Calculated properties

Formula; Space group; Method; Remark; Result
SrCuSbTe3; P21/m; r2SCAN + spin-orbit coupling; The undoped crystal's own electrons and holes change the coefficient by 10 μV/K or more up to 10¹⁹ per cm³ at 600 K and up to 10²⁰ at 900 K, and the second set's often at heavier doping and lower temperature too. Those values, of which some even have their sign reversed, hang on the gap, and on giving electrons and holes the same relaxation time. r2SCAN usually makes a gap too narrow. HSE06 gives these bands a gap of 0.89 eV; "undoped conductivity σ divided by scattering time τ at 300 K 0.00077 ×10¹⁸ per Ω m s; undoped conductivity σ divided by scattering time τ at 600 K 0.12 ×10¹⁸ per Ω m s; undoped conductivity σ divided by scattering time τ at 900 K 0.72 ×10¹⁸ per Ω m s"
C8H16Cl5NbO2; P-1; DFT-HSE06; -; theoretical energy gap 3.52 eV